DFT results

Within r²SCAN+U+rVV10, monoclinic Br6MnPdTl2 (C2/m, no. 12) is found to have a total spin moment per formula unit of 0.00 μB.

trigonal AmO8Rb3V2 (P-3m1, no. 164) was studied in r2SCAN meta-GGA, where its total spin moment per formula unit equals 6.00 μB.

tetragonal BaMn4NbO8 (P4/m, no. 83) was studied in PBE+U, where its total spin moment per formula unit equals 0.00 μB.

rhombohedral strontium fluorosilicate (SrSiF6) (R-3m, no. 166) was studied in r²SCAN+rVV10, where its total spin moment per formula unit equals 0.00 μB.

Within r2SCAN meta-GGA, rhombohedral CuNi (R-3m, no. 166) is found to have a total spin moment per formula unit of 0.00 μB.

Within r2SCAN meta-GGA, Y4MnFeZn2C2 (I4/mmm) (remark: another spin order may be lower) is found to have a total spin moment per formula unit of 1.86 μB.

Within r2SCAN meta-GGA, Ca3NdPd4 (P4/mmm) (remark: another spin order may be lower) is found to have a total spin moment per formula unit of 3.37 μB.

tetragonal BeCdGe2P4 (I-4, no. 82) was studied in r2SCAN meta-GGA, where its total spin moment per formula unit equals 0.00 μB.

Mn3Ge (Pm-3m) was studied in GGA-PBEsol (remark: other calculations of this phase find no net moment), where its total spin moment per formula unit equals 5.00 μB.

Within GGA-PBE, tetragonal AlLa2NiO6 (P4/mmm, no. 123) is found to have a total spin moment per formula unit of 0.22 μB.

Within r2SCAN meta-GGA, cubic Fe2ScTa (Fm-3m, no. 225) is found to have a total spin moment per formula unit of 0.00 μB.

Within r2SCAN meta-GGA, LiReN2 (R3m) is found to have a total spin moment per formula unit of 0.00 μB.

tetragonal Mg4O5Sn (I4/mmm, no. 139) was studied in r²SCAN+rVV10, where its total spin moment per formula unit equals 0.00 μB.

Within r²SCAN+rVV10, CoPt2Te4 (P-3m1) is found to have a total spin moment per formula unit of 0.00 μB.

monoclinic Sb3Ti2Zn (C2/m, no. 12) was studied in r2SCAN meta-GGA, where its total spin moment per formula unit equals 0.00 μB.

Within r²SCAN+rVV10, monoclinic Er2S5Ti (C2/c, no. 15) (remark: 4f moments left out) is found to have a total spin moment per formula unit of 0.00 μB.

orthorhombic AlFe2Hf (Immm, no. 71) was studied in OFR2 (remark: another spin order may be lower), where its total spin moment per formula unit equals 0.91 μB.

Cu3GeBr2F6 (C2/m) was studied in r²SCAN+U, where its total spin moment per formula unit equals 1.00 μB.

Within HSE06 hybrid DFT, orthorhombic Gd2GePd4Si3 (Amm2, no. 38) (remark: another spin order may be lower) is found to have a total spin moment per formula unit of 14.31 μB.

hexagonal Ga4Nb5 (P6_3/mcm, no. 193) was studied in DFT-LDA, where its total spin moment per formula unit equals 0.00 μB.

Ge23RuO48 (C2) was studied in r²SCANh, where its total spin moment per formula unit equals 0.00 μB.

hexagonal iron monosilicide (FeSi) (P6/mmm, no. 191) was studied in r2SCAN meta-GGA (remark: other calculations of this phase find no net moment), where its total spin moment per formula unit equals 1.48 μB.

Within r2SCAN meta-GGA, hexagonal CuPS2Ta2 (P6_3mc, no. 186) is found to have a total spin moment per formula unit of 0.00 μB.

trigonal Al3CoNi2 (P3m1, no. 156) was studied in r2SCAN meta-GGA (remark: another spin order may be lower), where its total spin moment per formula unit equals 1.81 μB.

Within r2SCAN meta-GGA, cubic Fe5Ta (F-43m, no. 216) is found to have a total spin moment per formula unit of 11.65 μB.

orthorhombic zinc antimonite (ZnSb2O4) (Pbcn, no. 60) was studied in r²SCAN+rVV10, where its total spin moment per formula unit equals 0.00 μB.

rock-salt BaS (Fm-3m) was studied in r²SCAN+rVV10, where its total spin moment per formula unit equals 0.00 μB.

Within r2SCAN meta-GGA, tetragonal LiPt3 (I4/mmm, no. 139) is found to have a total spin moment per formula unit of 0.00 μB.

Within r2SCAN meta-GGA, rhombohedral BBe5Pd2 (R3m, no. 160) is found to have a total spin moment per formula unit of 0.00 μB.

Within r²SCAN+U, orthorhombic BeCoO2 (Pna2_1, no. 33) is found to have a total spin moment per formula unit of 0.00 μB.

Within PW91, monoclinic HfO8V3 (Pm, no. 6) (remark: another spin order may be lower) is found to have a total spin moment per formula unit of 3.0 μB.

half-Heusler NiSbY was studied in HSEsol, where its total spin moment per formula unit equals 0.00 μB.